r²SCAN gives BaLaSi (Pnma) a magnetisation of 0.099 T and a spin polarisation at Fermi level of 27 %.

r²SCAN predicts that Ba6CuIn2N (C2/m) has a magnetisation of 0.051 T and a spin polarisation at Fermi level of -53 %.

r²SCAN predicts that Ir2NiZn (C2/m) has a magnetisation of 0.28 T and a spin polarisation at Fermi level of -25 %.

r²SCAN predicts that Al8Bi3Sr14 (R-3) has a magnetisation of 0.007 T and a spin polarisation at Fermi level of 16 %.

r²SCAN gives CoCrPt2 (P4/mmm) a magnetisation of 0.25 T and a spin polarisation at Fermi level of 78 %.

r²SCAN predicts that CrMnP (P-62m) has a magnetisation of 0.025 T and a spin polarisation at Fermi level of 65 %.

r²SCAN gives AgF5Pd (Immm) a magnetisation of 0.035 T and a spin polarisation at Fermi level of -50 %.

r²SCAN predicts that F6Na2Y (P-62m) has a magnetisation of 0.11 T and a spin polarisation at Fermi level of -100 %.

r²SCAN predicts that Pu2ClF4 (R-3m) has a magnetisation of 1.11 T and a spin polarisation at Fermi level of 100 %.

r²SCAN gives Mn2Pt3Ti (Cmmm) a magnetisation of 0.17 T and a spin polarisation at Fermi level of 44 %.

r²SCAN gives AlMn2Nb (Fm-3m) a magnetisation of 1.01 T and a spin polarisation at Fermi level of 2 %.

r2SCAN+rVV10 predicts that C10H10CuN4O6 (P21/c) has a magnetisation of 0.042 T.

r2SCAN+U predicts that LiV2(PO4)3 (P21/c) has a magnetisation of 0.11 T.

r²SCAN predicts that CoCrTi2 (P4/mmm) has a magnetisation of 0.29 T and a spin polarisation at Fermi level of -39 %.

r2SCAN+rVV10 gives MoS7SeTa3 (R3m) a magnetisation of 0.097 T and a spin polarisation at Fermi level of -51 %.

r²SCAN gives F12K6Ti (R-3) a magnetisation of 0.066 T and a spin polarisation at Fermi level of -100 %.

r²SCAN predicts that Li4Mn3TaS8 (R-3m) has a magnetisation of 0.20 T and a spin polarisation at Fermi level of 32 %.

r²SCAN gives Al2FeNb6 (P-62m) a magnetisation of 0.032 T and a spin polarisation at Fermi level of 4 %.

r²SCAN predicts that AlClCu6O8 (R-3m) has a magnetisation of 0.26 T and a spin polarisation at Fermi level of 44 %.

r2SCAN+rVV10 gives Na2Pu2S6U (C2/m) a magnetisation of 0.50 T.

r2SCAN+rVV10 predicts that HfNa2Se6U2 (C2/m) has a magnetisation of 0.23 T and a spin polarisation at Fermi level of 100 %.

r2SCAN+rVV10 gives Cl18PaTa6 (R-3) a magnetisation of 0.018 T.

r²SCAN gives Fe13Si2 (C2/m) a magnetisation of 2.19 T and a spin polarisation at Fermi level of -27 %.

r²SCAN predicts that CdF6Ru (R-3) has a magnetisation of 0.21 T.